formula & space group & case & functional & defect's Huang-Rhys factor & room-temperature width of the acceptor's emission band [eV] \\
\hline
SrNa6Br8 & Fm-3m & Rb-for-Sr substitution (RbSr) & the study of a defect (r2SCAN+rVV10, along one configuration coordinate) & 107.2 & 0.68 \\